1. BaB3C2N in C2: derived from diffusion Monte Carlo on cohesion (with LDA's fixed nodes) and from the RPA on formation and cohesion (on r2SCAN's orbitals) shortfall of the RPA's cohesive energy 0.38 eV per atom
2. MgBe2Se3 in Cc: derived from diffusion Monte Carlo on cohesion (with LDA's fixed nodes) and from the RPA on formation and cohesion (on r2SCAN's orbitals) shortfall of the RPA's cohesive energy 0.16 eV per atom
3. Ca2P2S6 in P21/c: derived from diffusion Monte Carlo on cohesion (with LDA's fixed nodes) and from the RPA on formation and cohesion (on r2SCAN's orbitals) shortfall of the RPA's cohesive energy 0.20 eV per atom
4. Ba2SiSe3S in P21/m: derived from diffusion Monte Carlo on cohesion (with LDA's fixed nodes) and from the RPA on formation and cohesion (on r2SCAN's orbitals) shortfall of the RPA's cohesive energy 0.19 eV per atom